First-principles data

With r2SCAN, we obtain for TaWSi4 [P4/mmm] a unit cell volume of 83.52 Å³ and a number of formula units Z of 1.
Calculations on Y3Lu3WO12 [R3] with PET-OMAD-S (machine-learned potential) yield a unit cell volume (hexagonal axes) of 747.6 Å³, a number of formula units Z of 3 and a volume per atom of 13.12 Å³.
With HSE06, we obtain for ScIrPtSn [No. 119] a volume of the unit cell (8 atoms) of 134.1 Å³.
Calculations on ZnCo2Se4 [No. 164] with r2SCAN yield a volume of the unit cell of 282.1 Å³ and a number of atoms in the cell of 14.